{"formula": "BaMg2Sb2", "sg": "P-3m1", "xc": "r2SCAN+rVV10", "mean on site force constant (Ba) [N/m]": 60, "mean on site force constant (Mg) [N/m]": 65, "mean on site force constant (Sb) [N/m]": 92}
{"formula": "BaSr3N2H2", "sg": "Cm", "xc": "r2SCAN with spin–orbit coupling", "valence spin splitting [meV]": 34, "conduction spin splitting [meV]": 0.00, "conduction spin splitting coefficient α [eV Å]": 0.05}
{"formula": "film of PdCu3 on c-BN(110)", "xc": "r2SCAN", "interface energy [J/m²]": 3.66}
{"formula": "PON3F2", "sg": "P-1", "xc": "r2SCAN+rVV10", "mean Bader charge (P) [e]": 3.84, "mean Bader charge (O) [e]": -1.50, "mean Bader charge (N) [e]": -0.23, "mean Bader charge (F) [e]": -0.82}